First-principles data

monoclinic Br3 Hg2 I1 in Cm by HSE06+D3 → shortest distance from Hg to its first shell of neighbours 2.455 Å, longest distance from Hg to its first shell of neighbours 2.625 Å